Simulation summary

- Mg3Ga (Cmcm): GGA-PBEsol unit cell volume (Z = 4) 326.3 Å³, volume per atom 20.39 Å³
- MoNi2Al (P4/mmm): r2SCAN meta-GGA unit cell volume (4 atoms) 49.07 Å³, volume per atom 12.27 Å³